r²SCANh predicts that Cs$_2$HgSn$_3$Se$_8$ (P2$_1$2$_1$2$_1$) has a unit cell volume (56 atoms) of 1978 Å³.
PET-MAD-S 1.6 (machine-learned potential) gives SrAl2Ge2 (Fmmm) (remark: doubtful: it relaxed to a cell whose proportions differ from the given one's by over 8%) a unit cell volume (Z = 4) of 440.3 Å³.